DFT results

When trigonal SrBa₃Ge₂O₆ in P3̄m1, #164 is calculated with PBEsol, the unit cell volume (12 atoms) is 218.3 Å³. We ran r²SCAN+SOC on trigonal ThNa₂Sb₂ in P3̄m1, #164 and found that its cell volume is 158.5 Å³ and its number of formula units Z is 1. When ScSb2O4Cl in P4/mmm is calculated with r²SCAN, the unit cell volume is 117.4 Å³ and the number of formula units Z is 1. When C4Cl3CoO4Sn in R3 is calculated with r²SCAN+rVV10, the unit cell volume (hexagonal axes, 39 atoms) is 755.4 Å³ and the volume per atom is 19.37 Å³. We ran AM05 on tetragonal SnAuNi in I4/mmm, #139 and found that its volume of the unit cell (12 atoms) is 202.7 Å³. We ran r²SCAN+U on calcite-type VBO₃ and found that its unit-cell volume (hexagonal axes, 30 atoms) is 270.0 Å³ and its volume per atom is 9.000 Å³. When Cs2KGaF6 in Fm-3m is calculated with PET-OMat-S (machine-learned potential), the volume of the conventional unit cell is 767.2 Å³ and the number of atoms in the cell is 40. We ran MACE-MPA-0 (machine-learned potential) on rhombohedral NbKSe₃ in R3m, #160 and found that its unit cell volume (hexagonal axes) is 423.5 Å³ and its number of atoms in the cell is 15.